Calculated properties

Q: What does r2SCAN+U give for CaCu3Fe2Sb2O12 in Pn-3 (at 300 K)?
A: The phonon thermal conductivity (κ_ph) is 8.2 W m⁻¹ K⁻¹, the lattice thermal conductivity without isotope scattering is 8.2 W m⁻¹ K⁻¹, the phonon thermal conductivity for a grain size of 100 nm is 5.1 W m⁻¹ K⁻¹, the lattice component of thermal diffusivity is 2.7 mm²/s, the C_V is 3.01 MJ/(m³ K) and the heat-capacity-weighted mean anharmonic linewidth relative to frequency (%) is 1.7.

Q: What does PBEsol+DMFT give for orthorhombic Cu₂MnSiS₄ in No. 31?
A: The largest lasting magnetic moment of any d shell in the paramagnetic regime is 4.771 Bohr magnetons and the maximum equal-time d-shell moment is 4.796 Bohr magnetons.

Q: What does r²SCAN give for monoclinic Ag₃ClF₅ in No. 12?
A: The product of resistivity and electron mean free path along the least favourable axis is 286 ×10⁻¹⁶ Ω m² and the spin polarisation of the current is 94 %.

Q: What does r2SCAN+rVV10 give for triclinic C₁₂H₁₀Cl₂N₂ in No. 2?
A: The electron effective mass along the b axis is 2.8 m₀ and the effective electron mass at 13° to the c direction is 43 m₀.